crystal, symmetry, system, observed, method, result
delafossite CuAlO2, R-3m, element: Cu, standard entropy = 16 cal/(mol K) (298 K), "r2SCAN+U, harmonic", ratio of the lowest phonon gap's upper edge to its lower (1 if there is no gap) by r2SCAN+U 1; zero-point energy by r2SCAN+U 77.8 meV per atom; vibrational entropy at 298 K by r2SCAN+U 65.2 J/(mol K); mean frequency of Cu's vibrations by r2SCAN+U 170 cm⁻¹; mean force constant of Cu by r2SCAN+U 167 N/m; root-mean-square displacement of Cu along one axis at 0 K by r2SCAN+U 0.0452 Å
platinum titanium oxide Pt2TiO6, "P4_2/mnm, no. 136", -, -, "r2SCAN+U, harmonic", ratio of the lowest phonon gap's upper edge to its lower (1 if there is no gap) by r2SCAN+U 1.35; zero-point energy by r2SCAN+U 76.7 meV per atom; vibrational entropy at 298 K by r2SCAN+U 148.5 J/(mol K)
V2AgKTe2O12, "Cc, no. 9", -, -, "r2SCAN+U, harmonic", ratio of the lowest phonon gap's upper edge to its lower (1 if there is no gap) by r2SCAN+U 1.06; zero-point energy by r2SCAN+U 69.5 meV per atom; vibrational entropy at 298 K by r2SCAN+U 374 J/(mol K)
copper magnesium cadmium oxide CuMg14CdO16, "Pmmm, no. 47", -, -, "harmonic phonons (r2SCAN+U, with PBEsol+U's Born charges)", ratio of the lowest phonon gap's upper edge to its lower (1 if there is no gap) by r2SCAN+U 1; zero-point energy by r2SCAN+U 69.6 meV per atom; vibrational entropy at 298 K by r2SCAN+U 490 J/(mol K); harmonic heat capacity at 298 K by r2SCAN+U 605 J/(mol K)
LiTiHAs2O8, "Pc, no. 7", element: O, -, "r2SCAN+U, harmonic", ratio of the lowest phonon gap's upper edge to its lower (1 if there is no gap) by r2SCAN+U 1.34; zero-point energy by r2SCAN+U 93.1 meV per atom; vibrational entropy at 298 K by r2SCAN+U 218 J/(mol K); mean frequency of O's vibrations by r2SCAN+U 460 cm⁻¹; mean force constant of O by r2SCAN+U 289 N/m; root-mean-square displacement of O along one axis at 0 K by r2SCAN+U 0.0626 Å
Nd3Ni2TaO9, P21/c, -, -, "harmonic phonons (r2SCAN+U, with PBEsol+U's Born charges)", ratio of the lowest phonon gap's upper edge to its lower (1 if there is no gap) by r2SCAN+U 1.09; zero-point energy by r2SCAN+U 59.5 meV per atom; vibrational entropy at 298 K by r2SCAN+U 322 J/(mol K); harmonic heat capacity at 298 K by r2SCAN+U 300 J/(mol K)
Li3MoO4, Pc, -, -, "harmonic phonons (r2SCAN+U, with PBEsol+U's Born charges)", ratio of the lowest phonon gap's upper edge to its lower (1 if there is no gap) by r2SCAN+U 1.08; zero-point energy by r2SCAN+U 69.8 meV per atom; vibrational entropy at 298 K by r2SCAN+U 134.4 J/(mol K); harmonic heat capacity at 298 K by r2SCAN+U 150.4 J/(mol K); harmonic heat capacity per volume at 298 K by r2SCAN+U 3.40 MJ/(m³·K)
tin vanadium oxide SnVO4, "Cmmm, no. 65", -, -, "harmonic phonons (r2SCAN+U, with PBEsol+U's Born charges)", ratio of the lowest phonon gap's upper edge to its lower (1 if there is no gap) by r2SCAN+U 1; zero-point energy by r2SCAN+U 73.2 meV per atom; vibrational entropy at 298 K by r2SCAN+U 98.4 J/(mol K); harmonic heat capacity at 298 K by r2SCAN+U 109.8 J/(mol K)
MgCr2O4, Fd-3m, -, "standard entropy = 118.3 J/(mol K) (picrochromite, 298 K), heat capacity = 30.32 cal/(mol K) (298 K)", "harmonic phonons (r2SCAN+U, with PBEsol+U's Born charges)", ratio of the lowest phonon gap's upper edge to its lower (1 if there is no gap) by r2SCAN+U 1.08; zero-point energy by r2SCAN+U 78.7 meV per atom; vibrational entropy at 298 K by r2SCAN+U 95.2 J/(mol K); harmonic heat capacity at 298 K by r2SCAN+U 123.2 J/(mol K)
BaMn2Si2O7, C2/c, -, -, "harmonic phonons (r2SCAN+U, with PBEsol+U's Born charges)", ratio of the lowest phonon gap's upper edge to its lower (1 if there is no gap) by r2SCAN+U 1.07; zero-point energy by r2SCAN+U 76.6 meV per atom; vibrational entropy at 298 K by r2SCAN+U 245 J/(mol K); harmonic heat capacity at 298 K by r2SCAN+U 214 J/(mol K)
NiSnB2O6, "R-3, no. 148", element: Sn, -, "harmonic phonons (r2SCAN+U, with PBEsol+U's Born charges)", ratio of the lowest phonon gap's upper edge to its lower (1 if there is no gap) by r2SCAN+U 1.06; zero-point energy by r2SCAN+U 101.7 meV per atom; vibrational entropy at 298 K by r2SCAN+U 134 J/(mol K); harmonic heat capacity at 298 K by r2SCAN+U 153 J/(mol K); mean frequency of Sn's vibrations by r2SCAN+U 209 cm⁻¹; mean force constant of Sn by r2SCAN+U 421 N/m
manganese oxide MnO2, "Pa-3, no. 205", -, "MnO2 (Braunstein): standard entropy = 53 J/(mol K) (298 K); MnO2 (β, P42/mnm): heat capacity = 54 J/(mol K) (298 K)", "harmonic phonons (r2SCAN+U, with PBEsol+U's Born charges)", ratio of the lowest phonon gap's upper edge to its lower (1 if there is no gap) by r2SCAN+U 1.11; zero-point energy by r2SCAN+U 81.0 meV per atom; vibrational entropy at 298 K by r2SCAN+U 39.0 J/(mol K); harmonic heat capacity at 298 K by r2SCAN+U 51.9 J/(mol K)
nickel iron fluoride Ni2FeF6, "P4_2/mnm, no. 136", -, -, "harmonic phonons (r2SCAN+U, with PBEsol+U's Born charges)", ratio of the lowest phonon gap's upper edge to its lower (1 if there is no gap) by r2SCAN+U 1; zero-point energy by r2SCAN+U 52.3 meV per atom; vibrational entropy at 298 K by r2SCAN+U 202.5 J/(mol K); harmonic heat capacity at 298 K by r2SCAN+U 189.9 J/(mol K)
perovskite VMnO3, -, -, -, "harmonic phonons (r2SCAN+U, with PBEsol+U's Born charges)", ratio of the lowest phonon gap's upper edge to its lower (1 if there is no gap) by r2SCAN+U 1.1; zero-point energy by r2SCAN+U 64.1 meV per atom; vibrational entropy at 298 K by r2SCAN+U 94.5 J/(mol K); harmonic heat capacity at 298 K by r2SCAN+U 97.5 J/(mol K)
strontium nickel oxide SrNi4O8, "R-3m, no. 166", -, -, "harmonic phonons (r2SCAN+U, with PBEsol+U's Born charges)", ratio of the lowest phonon gap's upper edge to its lower (1 if there is no gap) by r2SCAN+U 1; zero-point energy by r2SCAN+U 77.6 meV per atom; vibrational entropy at 298 K by r2SCAN+U 199 J/(mol K); harmonic heat capacity at 298 K by r2SCAN+U 229 J/(mol K)
titanium vanadium oxide TiV2O7, "P1, no. 1", -, -, "r2SCAN+U, harmonic", ratio of the lowest phonon gap's upper edge to its lower (1 if there is no gap) by r2SCAN+U 1; zero-point energy by r2SCAN+U 74.8 meV per atom; vibrational entropy at 298 K by r2SCAN+U 181 J/(mol K)